First-principles data

1. intermetallic BaZnSn [P6₃/mmc, hexagonal]: r2SCAN cell volume V (6 atoms) 190.1 Å³
2. Sr₃Cu₂Sc₂O₅S₂ [I4/mmm, tetragonal]: r2SCAN cell volume V (Z = 2) 429.2 Å³
3. ZrSiAs [P4/nmm, tetragonal]: r2SCAN cell volume V (6 atoms) 109.0 Å³
4. aluminum americium tantalum oxide (AlAmTaO₅) [C2/c, monoclinic]: r2SCAN cell volume V 425.9 Å³, number of formula units Z 4
5. cesium rhodium sulfide (CsRhS₂) [Immm, orthorhombic]: r2SCAN cell volume V 468.4 Å³, number of atoms in the cell 16, volume per atom 29.27 Å³
6. manganese titanium oxide (MnTi₂O₆) [Pnnm, orthorhombic]: r2SCAN cell volume V 180.4 Å³, number of formula units Z 2, volume per atom 10.02 Å³
7. calcium tin sulfide (CaSnS₃) [Pnma, orthorhombic]: PBEsol cell volume V 438.5 Å³, number of formula units Z 4
8. Zr4PtIn2Ga [I4/mmm]: PBEsol cell volume V (32 atoms) 626.5 Å³
9. ordered Ta₀.₅Nb₁.₅Ru [Amm2, orthorhombic]: MACE-MPA-0 (machine-learned potential) cell volume V 199.4 Å³, number of atoms in the cell 12, volume per atom 16.61 Å³
10. Sc2InCu3O6 [C2/m]: PBEsol cell volume V (24 atoms) 312.0 Å³
11. Zn3BeSe4 [P-43m]: r2SCAN cell volume V 170.1 Å³, number of atoms in the cell 8
12. fluorite CaF₂: PBE cell volume V 167.1 Å³, number of formula units Z 4
13. CTe₂ [R3̄c, rhombohedral]: PET-OMAD-S+D3(BJ) (machine-learned potential) cell volume V (hexagonal axes) 1619 Å³, number of atoms in the cell 72, volume per atom 22.48 Å³
14. lanthanum nickel cadmium silicide (LaNiCdSi) [Cmmm, orthorhombic]: r2SCAN cell volume V 328.0 Å³, number of formula units Z 4
15. zinc arsenide (Zn₃As₂) [P4₂/nmc, tetragonal]: PET-OMat-S (machine-learned potential) cell volume V (40 atoms) 845.9 Å³
16. wurtzite BN: PBE cell volume V 23.87 Å³, number of formula units Z 2, volume per atom 5.968 Å³
17. sodium lanthanum selenide (NaLaSe₂) [R3̄m, rhombohedral]: PET-MAD-S 1.6 (machine-learned potential) cell volume V (hexagonal axes) 338.9 Å³, number of formula units Z 3
18. thallium bismuth molybdenum oxide (TlBiMo₂O₆) [Pmm2, orthorhombic]: PBEsol cell volume V 128.7 Å³, number of formula units Z 1, volume per atom 12.87 Å³
19. intermetallic MoCo₂Cu [I4/mmm, tetragonal]: PBEsol (remark: doubtful: it relaxed to a cell whose proportions differ from the given one's by over 8%) cell volume V 91.97 Å³, number of formula units Z 2
20. Fe4CoNiPd2Al8 [I4/mmm]: r2SCAN+rVV10 cell volume V 401.0 Å³, number of atoms in the cell 32, volume per atom 12.53 Å³
21. TaIrCu4 [F-43m]: optB86b-vdW cell volume V 304.7 Å³, number of formula units Z 4
22. AsGaAlP₃ [P3m1, trigonal]: PBE cell volume V 137.0 Å³, number of formula units Z 1, volume per atom 22.83 Å³
23. RbNiBr3 [P63/mmc]: r2SCAN (remark: not the ground state) cell volume V (Z = 2) 293.6 Å³
24. intermetallic LaYBi [I4/mmm, tetragonal]: r2SCAN cell volume V 396.0 Å³, number of formula units Z 4
25. wurtzite InN: revPBE cell volume V 65.78 Å³, number of formula units Z 2, volume per atom 16.44 Å³
26. Cs₂SnPbCl₃Br₃ [Pm, monoclinic]: LDA cell volume V (Z = 1) 338.4 Å³, volume per atom 33.84 Å³
27. lead oxide (Pb₃O₄) [Pbam, orthorhombic]: SevenNet-l3i5 (machine-learned potential) cell volume V 249.2 Å³, number of formula units Z 2, volume per atom 17.80 Å³
28. Al6P2As3Sb [Cm]: PBE cell volume V 574.0 Å³, number of formula units Z 2
29. ScZr3 [Pmm2]: rev-vdW-DF2 cell volume V (4 atoms) 92.00 Å³
30. Zn(BF₄)₂ [C2/m, monoclinic]: r2SCAN+rVV10 cell volume V 248.4 Å³, number of atoms in the cell 22
31. Na3ScAs2 [Cmmm]: PET-MAD-S 1.6 (machine-learned potential) (remark: doubtful: it relaxed to a cell whose proportions differ from the given one's by over 8%) cell volume V 354.9 Å³, number of formula units Z 2
32. CdGe₄Si₃O₁₂ [P6₃, hexagonal]: HSE06 cell volume V (Z = 2) 806.4 Å³